r2SCAN run on Sc3AlGe2 (space group Immm) finished: imaginary dielectric function ε_2 (interband only) at 3 eV = 14, imaginary dielectric function ε_2 (interband only) at 5 eV = 10